Simulation summary

Calculations on Bi_S in orthorhombic bismuth sulfide (4c site (0.21, 0.25, 0.31), most favorable growth conditions for this defect) with r2SCAN+rVV10 with HSE06 band edges (remark: further charges may be stable) yield a formation energy in the +3 charge state with the Fermi level at the valence band maximum of -2.21 eV, a formation energy in the +2 charge state with the Fermi level at the valence band maximum of -1.01 eV, a formation energy in the +1 charge state with the Fermi level at the valence band maximum of -0.03 eV, a formation energy in the 0 charge state with the Fermi level at the valence band maximum of 1.40 eV and a formation energy in the -1 charge state with the Fermi level at the valence band maximum of 2.58 eV.